- La1 O6 Sb1 Ti1 [P312]: r2SCAN main component V_zz of the EFG tensor at La -6.26 ×10²¹ V/m², asymmetry parameter of the electric field gradient at La 0.00, magnitude of the La quadrupole coupling constant 31.2 MHz, maximum lanthanum nuclear quadrupole resonance (NQR) frequency 6.68 MHz, main component V_zz of the EFG tensor at Ti 1.18 ×10²¹ V/m², asymmetry parameter of the electric field gradient at Ti 0.00
- Ge6 S3 Sn1 Te4 [Cm], neutral V_Ge center (3-fold site), 28-atom cell, from the pure elements: PET-OMAD-S (machine-learned potential) E_form 0.2 eV
- NaInSi2O6 [C2/c], at 300 K: r2SCAN κ_ph ∥ a 3.8 W/(m K), κ_ph ∥ b 3.4 W/(m K), κ_lat (c axis) 6.4 W/(m K)
- PtNi9 [P-6m2], no spin: r2SCAN (remark: doubtful: the average over energy may be far from the value at the Fermi level itself, and can even change the other way) DOS near E_F (about ±0.2 eV) 3.305 states/eV per atom
- paraelectric SrBi2Ta2O9 [I4/mmm], hole transport: r²SCAN with spin–orbit coupling Seebeck coefficient (1e+18 cm⁻³ doping, 300 K) 746 uV/K, Seebeck coefficient (1e+19 cm⁻³ doping, 300 K) 548 uV/K, Seebeck coefficient (1e+20 cm⁻³ doping, 300 K) 355 uV/K, Seebeck coefficient (1e+21 cm⁻³ doping, 300 K) 177 uV/K
- jarandolite CaB3O4(OH)3: HSE06 calculated bandgap 7.7 eV
- C1 Cr3 N1 [Cmcm]: r2SCAN elastic stiffness C11 372 GPa, elastic stiffness C12 93.9 GPa, elastic stiffness C13 104 GPa, elastic stiffness C22 343 GPa, elastic stiffness C23 101 GPa, elastic stiffness C33 308 GPa
- Y2Ir2Zn15 [R-3m]: r2SCAN L* (CIELAB colour) 82, CIELAB a* (+ red, − green) 2, CIELAB b* 6, chroma C* 6
- wurtzite BP [P6_3mc]: r2SCAN net spin moment 0.0 μB per atom
- Co3 Se6 V1 [R-3]: r2SCAN net spin moment 0.2 μB per atom
- Pb1 Ta5 [Cmmm]: PET-MAD-S 1.6 (machine-learned potential) modulus of rigidity (Hill average) 54.75 GPa, E_Hill 147.5 GPa, Poisson's ratio (Hill) 0.347, longitudinal wave velocity of the polycrystalline aggregate 3.775 km/s, speed of sound (shear waves, polycrystal) 1.827 km/s, Debye temperature from elastic wave velocities 230.0 K
- Ag1 Cd1 In1 S3 [Cm]: r²SCAN+rVV10 root-mean-square displacement of silver atoms along a at 298 K 0.198 Å, r.m.s. amplitude of vibration of silver parallel to the b axis at 298 K 0.216 Å, r.m.s. amplitude of thermal vibration of Ag along the c-axis at T = 298 K 0.199 Å, root-mean-square displacement of cadmium atoms along a at 298 K 0.153 Å, r.m.s. amplitude of vibration of cadmium parallel to the b axis at 298 K 0.149 Å, r.m.s. amplitude of thermal vibration of Cd along the c-axis at T = 298 K 0.158 Å